Computed values

formula	symmetry	functional	result
monoclinic CrAg	C2/m, #12	DFT-r2SCAN	volume of the unit cell (Z = 4) 128.8 Å³
orthorhombic V5Mo3	Pmm2, #25	PET-OMat-S (machine-learned potential)	volume of the conventional unit cell 114.2 Å³; number of formula units Z 1
L10 NiFe	P4/mmm	DFT-PBEsol	unit cell volume (Z = 1) 21.75 Å³; volume per atom 10.88 Å³
trigonal Zr2TiNbN4	P3m1, #156	HISS	unit cell volume (Z = 1) 86.39 Å³; volume per atom 10.80 Å³
rhombohedral Ta6Zn7	R-3m, #166	DFT-r2SCAN	unit cell volume (hexagonal axes) 595.0 Å³; number of atoms in the cell 39
monoclinic NiPdO4	P2/c, #13	DFT-r2SCAN	unit cell volume (Z = 2) 133.3 Å³; volume per atom 11.11 Å³
tetragonal EuLi4P3	P4/mmm, #123	SevenNet-0 (machine-learned potential)	unit cell volume (Z = 1) 139.1 Å³; volume per atom 17.39 Å³
orthorhombic Rb3TaSe3Te	Cmc21, #36	DFT-PBEsol	cell volume V 1177 Å³; number of atoms in the cell 32
hexagonal W2AlB	P63/mmc, #194	DFT-r2SCAN	volume of the unit cell 108.4 Å³; number of formula units Z 2
trigonal Ta2Si2CN4	P-3m1, #164	r²SCAN+rVV10	cell volume V 96.39 Å³; number of atoms in the cell 9
orthorhombic RuCo2CuRh2Al6	Pmm2, #25	DFT-r2SCAN	volume of the unit cell 150.8 Å³; number of formula units Z 1
ordered Hf0.5Zr0.5O2	P21/c, #14	DFT-HSE06	unit-cell volume 152.0 Å³; number of atoms in the cell 12; volume per atom 12.67 Å³
monoclinic C14H8S2	P21/c, #14	MACE-MPA-0+D3(BJ) (machine-learned potential)	conventional cell volume 1076 Å³; number of formula units Z 4; volume per atom 11.21 Å³
hexagonal Na3Sr3AsSb2	P-62m, #189	PET-OMat-S (machine-learned potential)	unit cell volume (9 atoms) 278.6 Å³
orthorhombic CoFe	Cmmm, #65	DFT-PBEsol	unit cell volume (Z = 2) 43.79 Å³; volume per atom 10.95 Å³
NaLaZn2Cd2P4	Pm	DFT-PBEsol	unit cell volume 208.4 Å³; number of atoms in the cell 10; volume per atom 20.84 Å³